According to DFT-PBEsol, B6As5Sb (Pm) has a photon energy at which the absorption coefficient reaches 10 μm⁻¹ of 3.137 eV, a power reflection coefficient at 589 nm of 31.56 %, a n(589 nm) of 3.564, a k (589 nm) of 0.007, a n(193 nm) of 2.050 and a k (193 nm) of 3.402. According to DFT-PBEsol, Zn₄SiGeO₈ (I4̄, tetragonal) has a photon energy at which the absorption coefficient reaches 10 μm⁻¹ of 3.821 eV, a power reflection coefficient at 589 nm of 11.70 %, a n(589 nm) of 2.040, a k (589 nm) of 0.000, a n(193 nm) of 2.110 and a k (193 nm) of 0.445. At the DFT (r2SCAN) level, Ca₅Bi₂O₂ (P4/mmm, tetragonal) ((001)-plane biaxial strain: +3.6%, cell clamped out of plane) shows a photon energy at which the absorption coefficient reaches 10 μm⁻¹ of 1.881 eV, a power reflection coefficient at 589 nm of 31.16 %, a n(589 nm) of 3.342, a k (589 nm) of 0.752, a n(193 nm) of 1.025 and a k (193 nm) of 1.703. At the r2SCAN+D3(BJ) level, CsK₂Au₃Sb₂ (R3̄m, rhombohedral) shows a photon energy at which the absorption coefficient reaches 10 μm⁻¹ of 1.779 eV, a power reflection coefficient at 589 nm of 42.48 %, a n(589 nm) of 4.184, a k (589 nm) of 1.490, a n(193 nm) of 1.331 and a k (193 nm) of 1.283. At the r2SCAN+rVV10 level, Cd2Hg2Se3S (Pm) shows a photon energy at which the absorption coefficient reaches 10 μm⁻¹ of 1.861 eV, a power reflection coefficient at 589 nm of 25.64 %, a n(589 nm) of 2.898, a k (589 nm) of 0.628, a n(193 nm) of 1.783 and a k (193 nm) of 1.473. According to DFT-PBEsol, Yb₂O₂S (P3̄m1, trigonal) has a photon energy at which the absorption coefficient reaches 10 μm⁻¹ of 4.526 eV, a power reflection coefficient at 589 nm of 17.65 %, a n(589 nm) of 2.449, a k (589 nm) of 0.000, a n(193 nm) of 3.053 and a k (193 nm) of 1.245. According to r2SCAN+D3(BJ), HfO₃ (Cmcm, orthorhombic) ((010)-plane biaxial strain: +1%, cell clamped out of plane) has a photon energy at which the absorption coefficient reaches 10 μm⁻¹ of 6.352 eV, a power reflection coefficient at 589 nm of 11.25 %, a n(589 nm) of 2.009, a k (589 nm) of 0.000, a n(193 nm) of 2.687 and a k (193 nm) of 0.192. At the DFT-PBEsol level, Ag₂Li₂TiS₄ (I4̄2m, tetragonal) (ε_[001] = -1%, uniaxial) shows a photon energy at which the absorption coefficient reaches 10 μm⁻¹ of 2.202 eV, a power reflection coefficient at 589 nm of 31.60 %, a n(589 nm) of 3.539, a k (589 nm) of 0.304, a n(193 nm) of 2.063 and a k (193 nm) of 1.006. At the r2SCAN+rVV10 level, Ga₄PAsSb₂ (Amm2, orthorhombic) (under 1 GPa) shows a photon energy at which the absorption coefficient reaches 10 μm⁻¹ of 1.808 eV, a power reflection coefficient at 589 nm of 38.86 %, a n(589 nm) of 4.143, a k (589 nm) of 0.807, a n(193 nm) of 1.127 and a k (193 nm) of 2.560. According to MS-PBEl, YO₂ (C2/m, monoclinic) has a photon energy at which the absorption coefficient reaches 10 μm⁻¹ of 4.699 eV, a power reflection coefficient at 589 nm of 11.67 %, a n(589 nm) of 2.038, a k (589 nm) of 0.000, a n(193 nm) of 2.430 and a k (193 nm) of 0.438. According to hybrid DFT (HSE06), ScAl₃N₄ (Amm2, orthorhombic) (ordered variant in C2) has a photon energy at which the absorption coefficient reaches 10 μm⁻¹ of 5.347 eV, a power reflection coefficient at 589 nm of 13.40 %, a n(589 nm) of 2.155, a k (589 nm) of 0.000, a n(193 nm) of 2.844 and a k (193 nm) of 1.052. According to r2SCANh, HfGeO4 (Cmmm) (-1.2% biaxial strain in the (100) plane) has a photon energy at which the absorption coefficient reaches 10 μm⁻¹ of 6.395 eV, a power reflection coefficient at 589 nm of 11.18 %, a n(589 nm) of 2.004, a k (589 nm) of 0.000, a n(193 nm) of 2.479 and a k (193 nm) of 0.158. At the hybrid DFT (HSE06) level, AlGaTe3 (Imm2) (1 + 1 superlattice) shows a photon energy at which the absorption coefficient reaches 10 μm⁻¹ of 3.138 eV, a power reflection coefficient at 589 nm of 22.39 %, a n(589 nm) of 2.796, a k (589 nm) of 0.043, a n(193 nm) of 1.820 and a k (193 nm) of 2.199. According to HSE03, BaLi₄Sb₂ (R3̄m, rhombohedral) (strained +2.25% in shear between [0001] and [112̄0]) has a photon energy at which the absorption coefficient reaches 10 μm⁻¹ of 1.899 eV, a power reflection coefficient at 589 nm of 36.92 %, a n(589 nm) of 3.788, a k (589 nm) of 1.046, a n(193 nm) of 0.961 and a k (193 nm) of 1.894. According to r2SCAN0, PbTi3O7 (P21/m) has a photon energy at which the absorption coefficient reaches 10 μm⁻¹ of 5.194 eV, a power reflection coefficient at 589 nm of 15.02 %, a n(589 nm) of 2.265, a k (589 nm) of 0.000, a n(193 nm) of 2.968 and a k (193 nm) of 1.443. According to hybrid DFT (HSE06), Rb3ScF6 (Fm-3m) has a photon energy at which the absorption coefficient reaches 10 μm⁻¹ of 9.776 eV, a power reflection coefficient at 589 nm of 2.809 %, a n(589 nm) of 1.403, a k (589 nm) of 0.000, a n(193 nm) of 1.479 and a k (193 nm) of 0.000.